The Mössbauer signal from 121Sb nuclei in half-Heusler ScNiSb was studied in r2SCAN, where its chemical isomer shift of antimony with respect to InSb equals 2.53 mm/s and its signed quadrupole coupling constant (QCC) of Sb equals 0.00 mm/s. Within r2SCAN, the Mössbauer signal from 121Sb nuclei in La4CoSnSb (Cmcm, orthorhombic) is found to have a chemical isomer shift of antimony with respect to InSb of 1.30 mm/s, a signed quadrupole coupling constant (QCC) of Sb of 1.51 mm/s, a Sb-site Vzz of -3.43 ×10²¹ V/m² and a Sb quadrupolar asymmetry parameter ηQ of 0.25. The Mössbauer signal from 121Sb nuclei in CeSbTe (P4/nmm, tetragonal) was studied in r2SCAN+rVV10, where its chemical isomer shift of antimony with respect to InSb equals -1.05 mm/s, its signed quadrupole coupling constant (QCC) of Sb equals 18.79 mm/s, its Sb-site Vzz equals -42.9 ×10²¹ V/m² and its Sb quadrupolar asymmetry parameter ηQ equals 0.00. Within r2SCAN, the Mössbauer signal from 121Sb nuclei in Cu3SbSe4 (P-43m, cubic) is found to have a chemical isomer shift of antimony with respect to InSb of -2.83 mm/s and a signed quadrupole coupling constant (QCC) of Sb of 0.00 mm/s. Within r2SCAN, the Mössbauer signal from 121Sb nuclei in La5In2Sb (I4/mcm, tetragonal) is found to have a chemical isomer shift of antimony with respect to InSb of 1.38 mm/s, a signed quadrupole coupling constant (QCC) of Sb of 4.48 mm/s, a Sb-site Vzz of -10.2 ×10²¹ V/m² and a Sb quadrupolar asymmetry parameter ηQ of 0.00. Within r2SCAN+rVV10, the Mössbauer signal from 121Sb nuclei in SbP2 (C2/m, monoclinic) is found to have a chemical isomer shift of antimony with respect to InSb of -2.78 mm/s, a signed quadrupole coupling constant (QCC) of Sb of 6.47 mm/s, a Sb-site Vzz of -14.8 ×10²¹ V/m² and a Sb quadrupolar asymmetry parameter ηQ of 0.34. The Mössbauer signal from 121Sb nuclei in La3SbP (Pnma, orthorhombic) was studied in r2SCAN+rVV10, where its chemical isomer shift of antimony with respect to InSb equals 1.38 mm/s, its signed quadrupole coupling constant (QCC) of Sb equals 2.54 mm/s, its Sb-site Vzz equals -5.80 ×10²¹ V/m² and its Sb quadrupolar asymmetry parameter ηQ equals 0.39. The Mössbauer signal from 121Sb nuclei in Ga2SbSe4 (P4/nnc, tetragonal) was studied in r2SCAN+rVV10, where its chemical isomer shift of antimony with respect to InSb equals -6.43 mm/s, its signed quadrupole coupling constant (QCC) of Sb equals 14.37 mm/s, its Sb-site Vzz equals -32.8 ×10²¹ V/m² and its Sb quadrupolar asymmetry parameter ηQ equals 0.00. Within r2SCAN, the Mössbauer signal from 121Sb nuclei in Rh7Sb (Fm-3m, cubic) is found to have a chemical isomer shift of antimony with respect to InSb of 2.27 mm/s and a signed quadrupole coupling constant (QCC) of Sb of 0.00 mm/s. Within r2SCAN+rVV10, the Mössbauer signal from 121Sb nuclei in AgSb2F12 (P-1, triclinic) is found to have a chemical isomer shift of antimony with respect to InSb of 9.66 mm/s, a signed quadrupole coupling constant (QCC) of Sb of -2.49 mm/s, a Sb-site Vzz of 5.68 ×10²¹ V/m² and a Sb quadrupolar asymmetry parameter ηQ of 0.74. The Mössbauer signal from 121Sb nuclei in Fe4SnSb12 (Im-3, cubic) was studied in r2SCAN, where its chemical isomer shift of antimony with respect to InSb equals -0.97 mm/s, its signed quadrupole coupling constant (QCC) of Sb equals 8.66 mm/s, its Sb-site Vzz equals -19.7 ×10²¹ V/m² and its Sb quadrupolar asymmetry parameter ηQ equals 0.67. Within r2SCAN, the Mössbauer signal from 121Sb nuclei in Ca8Pd2Sb (C2/m, monoclinic) is found to have a chemical isomer shift of antimony with respect to InSb of 0.74 mm/s, a signed quadrupole coupling constant (QCC) of Sb of -6.27 mm/s, a Sb-site Vzz of 14.3 ×10²¹ V/m² and a Sb quadrupolar asymmetry parameter ηQ of 0.52. Within r2SCAN, the Mössbauer signal from 121Sb nuclei in Ca3SbO6 (C2/m, monoclinic) is found to have a chemical isomer shift of antimony with respect to InSb of 8.40 mm/s, a signed quadrupole coupling constant (QCC) of Sb of -3.35 mm/s, a Sb-site Vzz of 7.64 ×10²¹ V/m² and a Sb quadrupolar asymmetry parameter ηQ of 0.22. The Mössbauer signal from 121Sb nuclei in RhSb2 (Pnnm, orthorhombic) was studied in r2SCAN, where its chemical isomer shift of antimony with respect to InSb equals -0.35 mm/s, its signed quadrupole coupling constant (QCC) of Sb equals 8.34 mm/s, its Sb-site Vzz equals -19.0 ×10²¹ V/m² and its Sb quadrupolar asymmetry parameter ηQ equals 0.52. Within r2SCAN, the 121Sb Mössbauer spectrum of Sr3Pd3Sb (Cmcm) is found to have a chemical isomer shift of antimony with respect to InSb of 1.31 mm/s, a signed quadrupole coupling constant (QCC) of Sb of 6.43 mm/s, a Sb-site Vzz of -14.7 ×10²¹ V/m² and a Sb quadrupolar asymmetry parameter ηQ of 0.09.